Computed values

Q: What does DFT (r2SCAN) give for YIrIn4Ga (P4/mmm)?
A: The imaginary part of the interband dielectric function at 3 eV is 13 and the imaginary part of the interband dielectric function at 5 eV is 7.1.